Ca<sub>2</sub>IrC<sub>2</sub> (P-3m1) by r2SCAN → rigidity modulus 31.3 GPa, tensile modulus 83.4 GPa, Poisson's coefficient ν 0.33, density 5.34 g/cc, bulk modulus B 70.5 GPa, elastic anisotropy index Aᵁ 12